Calculated properties

1. AuF6K (R-3m): PBEsol softest optical mode frequency at q = 0 (negative if unstable) -47.71 cm⁻¹
2. ReAl2 (P63/mmc): PET-OMat-S (machine-learned potential) softest optical mode frequency at q = 0 (negative if unstable) 111.2 cm⁻¹